Computed values

## AgCrP2O7 (#14)
r2SCAN+U results
cell volume V: 513.5 Å³
number of atoms in the cell: 44

## NaZnP (#187)
AM05 results
conventional cell volume: 61.60 Å³
number of formula units Z: 1
volume per atom: 20.53 Å³

## Ca2BiBr (#166)
r2SCAN+rVV10 results
cell volume (hexagonal axes, Z = 3): 386.6 Å³
volume per atom: 32.22 Å³

## TaNbAl6 (Cmmm)
PET-OMAD-S (machine-learned potential) results
cell volume V: 249.8 Å³
number of formula units Z: 2